{"formula": "alpha-GaLiO2", "sg": "R-3m", "xc": "PBEsol", "volume of the conventional unit cell (hexagonal axes) [Å³]": 106.3, "number of atoms in the cell": 12}
{"formula": "PtSe2I6", "sg": "P-1", "xc": "HSE06+D3(BJ)", "cell volume V [Å³]": 307.0, "number of atoms in the cell": 9, "volume per atom [Å³]": 34.11}